| Formula | Symmetry | Case | Functional | Remark | Result |
|---|---|---|---|---|---|
| trigonal SnGeSi4 | P3m1 | +1.6% uniaxial strain along [0001] | GFN1-xTB (tight binding) | without LO-TO splitting | top optical phonon 452 cm-1 |
| AlAs(001) with a Zr5Ge3 overlayer | - | - | r2SCAN | - | interface energy 0.39 J/m² |
| orthorhombic Ca3LaS4 | Cmmm | - | r2SCAN | - | unscreened plasma energy of free electrons 3.30 eV; least unscreened plasma energy over polarisations 3.07 eV; lowest plasmon 1.45 eV; interband onset 1.71 eV; width of clear window above plasmon 0.27 eV; sunlight absorbed by an opaque piece 70 % |
| cubic V3Mn | Pm-3n | - | r2SCAN | - | permittivity at 633 nm (ε1) -10; permittivity at 633 nm (ε2) 31 |
| monoclinic TlSmW2O8 | C2/c | at 600 K | r2SCAN | - | frequency below which heat is carried in 100 nm grains (50%) 90 cm-1; frequency below which heat is carried in 100 nm grains (90%) 646 cm-1 |
| orthorhombic P4ON6 | Pnnm | - | HSE06 | - | volume 13.0 Å³/atom |
| ZrSn(PO4)2 | C2/m | - | r2SCAN | - | energy above hull 59 meV/atom; cohesive energy 5.77 eV/atom; density 3.95 g/cm³; formation energy with spin-orbit coupling -2.567 eV/atom |
| MnNi3Zn2 | P4/mmm | - | r2SCAN | - | resistivity times mean free path along worst axis 13.0 ×10⁻¹⁶ Ω m²; spin polarisation of current 79 % |
| Pd2Ni | P-1 | - | PBEsol+DMFT | - | largest lasting moment of a d shell in the paramagnet 0.679 μB; largest instantaneous moment of a d shell 1.064 μB |
| TaV2 Laves phase | Fd-3m | +0.8% biaxial strain in the (111) plane | HISS | without LO-TO splitting | top optical phonon 301 cm-1 |
| D022 NbNi3 | - | at 600 K | r2SCAN | - | cubic forces at classical thermal displacements percent of harmonic 19; four phonon percent of heat carrying phonons scattering 25; tunnelling percent of conductivity 3 |
| Li2C2O4 | P21/c | - | r2SCAN shifted to the HSE06 gap | - | onset of direct absorption at 1 per μm 5.61 eV; calculated onset above band gap 0.27 eV; onset of direct absorption at 10 per μm 6.06 eV; direct absorption at 589 nm 0.00 per μm; efficiency of an ideal solar cell 0.5 μm thick by direct absorption 0.0 % |
| tetragonal ScAg5 | P4/mmm | - | HSE06 | - | lowest optical phonon at the zone centre (negative if imaginary) 76.91 cm⁻¹ |
| rhombohedral Hf3TaC4 | R-3m | - | r2SCAN | - | bulk modulus 269 GPa |
| rhombohedral PaV3O6 | R3 | - | r2SCAN+U | - | electron mass (in the ab plane) 10 m_e; electron mass (along c) 1.3 m_e |
| tetragonal CaS2 | I4/mcm | - | r2SCAN | - | volume 21.0 Å³/atom |